Calculated properties

| Crystal | Theory | Remark | Result |
|---|---|---|---|
| Pm-3m TiRu(110) on F-43m GaP(110) | r²SCAN+rVV10 | this method failed a lab check: work of separation | W_sep 3.00 J m-2 |
| Fm-3m GeTe(110) on I-42d CuInS2(101) | r²SCAN+rVV10 | - | W_sep 0.539 J m-2; shortest interatomic distance across the interface 2.42 Å; interfacial dipole -0.630 eV |
| film of rhombohedral Al₂O₃(011̄2) on tetragonal CuInSe₂(101) | r²SCAN+rVV10 | - | W_sep 0.459 J m-2; shortest interatomic distance across the interface 2.22 Å; interfacial dipole -0.941 eV |
| film of monoclinic NbAs₂(001) on cubic Ba₃SnO(110) | r²SCAN+rVV10 | - | W_sep 1.98 J m-2; shortest interatomic distance across the interface 2.69 Å; work function of NbAs₂ minus that of Ba₃SnO 3.54 eV |
| film of orthorhombic TiGe₂(111) on cubic CaO(100) | r²SCAN+rVV10 | this method failed a lab check: work of separation | W_sep 0.606 J m-2 |
| P63/mmc MnAs(10-11) on Cmcm Zr3AlN(001) | r²SCAN+rVV10 | - | W_sep 2.72 J m-2; shortest interatomic distance across the interface 2.50 Å; work function of MnAs minus that of Zr₃AlN 1.35 eV |
| Ag(111) on N-ended TaN(11−21) (ε-TaN structure) | r²SCAN+rVV10 | - | W_sep 1.69 J m-2; W_adh (upper limit 2 × metal surface energy) 1.69 J m-2; contact angle (CA) 69 degrees; interfacial distance 1.95 Å |
| Fd-3m Bi2Sn2O7(110) on Fm-3m PbS(110) | r²SCAN+rVV10 | - | W_sep 0.35 J m-2; shortest interatomic distance across the interface 2.39 Å; interfacial dipole -0.94 eV |
| film of L12 ThRh₃(100) on cubic ZnS(110) | r²SCAN+rVV10 | this method failed a lab check: work of separation | W_sep 2.49 J m-2 |
| Al(111) on PbWO4(101) (scheelite structure) | r²SCAN+rVV10 | this method failed its lab check | W_sep 0.58 J m-2; W_adh (upper limit 2 × metal surface energy) 0.58 J m-2; contact angle (CA) 116 degrees |
| film of C49 ZrSi₂(010) on orthorhombic SrRuO₃(010) | r²SCAN+rVV10 | - | W_sep 4.45 J m-2; shortest interatomic distance across the interface 1.98 Å; work function of ZrSi₂ minus that of SrRuO₃ -0.60 eV |
| film of trigonal CaMg₂Sb₂(0001) on cubic Si(100) | r²SCAN+rVV10 | - | W_sep 1.19 J m-2; shortest interatomic distance across the interface 2.63 Å; interfacial dipole -1.60 eV |
| film of fcc Pb(110) on orthorhombic Si₂N₂O(110) | r²SCAN+rVV10 | this method failed a lab check: work of separation | W_sep 1.03 J m-2 |
| film of L10 NbIr(100) on tetragonal Bi₂O₂Te(101), coincidence cell 3 | r²SCAN+rVV10 | this method failed a lab check: work of separation | W_sep 2.53 J m-2 |
| film of tetragonal NbP(103) on B2 YAg(110) | r²SCAN+rVV10 | - | W_sep 2.51 J m-2; shortest interatomic distance across the interface 2.41 Å; work function of NbP minus that of YAg 1.64 eV |
| film of rhombohedral RbLuO₂(0001) on orthorhombic BaMgF₄(010) | r²SCAN+rVV10 | - | W_sep 0.29 J m-2; shortest interatomic distance across the interface 2.80 Å; interfacial dipole -0.50 eV |
| film of cubic TiC(100) on orthorhombic Cu₃Sn(021) | r²SCAN+rVV10 | - | W_sep 1.92 J m-2; shortest interatomic distance across the interface 1.95 Å; work function of TiC minus that of Cu₃Sn 0.12 eV |
| film of hexagonal Pd₂Si(101̄0) on monoclinic TiS₃(001) | r²SCAN+rVV10 | this method failed a lab check: work of separation | W_sep 0.88 J m-2 |
| film of hexagonal WS₂(0001) on rhombohedral Bi₂Te₂S(0001) | r²SCAN+rVV10 | - | W_sep 0.264 J m-2; shortest interatomic distance across the interface 3.54 Å; interfacial dipole 0.0703 eV |
| film of A-type Nd₂O₃(011̄1) on cubic Ge(111), coincidence cell 2 | r²SCAN+rVV10 | - | W_sep 1.61 J m-2; shortest interatomic distance across the interface 1.86 Å; interfacial dipole -2.22 eV |
| P41212 TeO2(110) on I-42d CuInS2(101) | r²SCAN+rVV10 | - | W_sep 0.629 J m-2; shortest interatomic distance across the interface 2.11 Å; interfacial dipole -0.642 eV |
| film of cubic TiN(100) on γ′-Cu₃Al(001) | r²SCAN+rVV10 | - | W_sep 1.66 J m-2; shortest interatomic distance across the interface 2.03 Å; work function of TiN minus that of Cu₃Al -1.95 eV |
| P-4m2 Ga2AsP(001) [zincblende (100)] on C2/m As2Te3(001) | r²SCAN+rVV10 | - | W_sep 0.68 J m-2; shortest interatomic distance across the interface 2.42 Å; interfacial dipole 0.17 eV |
| film of monoclinic MgWO₄(110) on tetragonal InGaAs₂(100) [zincblende (110)] | r²SCAN+rVV10 | - | W_sep 0.41 J m-2; shortest interatomic distance across the interface 2.24 Å; interfacial dipole -0.06 eV |